SrCa3O4 (Pm-3m) was studied in PBEsol+D3, where its unit cell volume equals 114.3 Å³ and its number of formula units Z equals 1.
Within r²SCAN+U, LuCoO3 (lutetium cobaltite) (Cmcm) is found to have a volume of the unit cell (20 atoms) of 195.0 Å³.